Simulation summary

Task: estimate the DFT-r2SCAN result for Mg3BeAl8O16 [P63mc].
Answer: ordinary index of refraction no (E ⊥ c) 1.709 and index of refraction for c-polarized light 1.704
Measurements on it find a refractive index of 1.721 (taaffeite, at 589 nm, in the basal plane) and a refractive index of 1.719 (taaffeite, single crystal, at 589 nm, along c).

Q: What does DFT-r2SCAN give for C2H4AgN5O5 [Cc, No. 9]?
A: The n (E ∥ b) is 1.628, the refractive index with the optical electric field at polar angle 9° from the z-axis and azimuthal angle 0° from the x-axis is 1.665 and the refractive index with the optical electric field at polar angle 81° from the z-axis and azimuthal angle 180° from the x-axis is 1.791.